Computed values

formula, space group, functional, mean interband ε2 from 800 to 2500 nm
monoclinic Hf₄SiTe₅, "C2/m, No. 12", r²SCAN+rVV10, 12
tetragonal BaAg₂As₂, "I4/mmm, No. 139", DFT-r2SCAN, 15
hexagonal Y₄C₂BiS, "P-6m2, No. 187", DFT-r2SCAN, 12
orthorhombic Y₃Au₄Sn₂Si₂, "Immm, No. 71", DFT-r2SCAN, 30
monoclinic Ag₅Au₇, "C2/m, No. 12", DFT-r2SCAN, 21
SrAgAu2In, I-4m2, DFT-r2SCAN, 37
orthorhombic TmRhGe, "Pnma, No. 62", DFT-r2SCAN, 28
hexagonal Np₂Sb, "P6₃/mmc, No. 194", DFT-r2SCAN, 40